At the GGA-PBEsol level, NaNbO3 (R3c) shows a least principal strain coefficient in a field along the polar axis of -0.8 pC/N, a largest coupling of a shear thickness vibration of 60.4 %, a largest transverse coefficient e31,f of a clamped film of 7.72 C/m² and a largest harvesting figure e31,f²/ε of 56.6 GPa.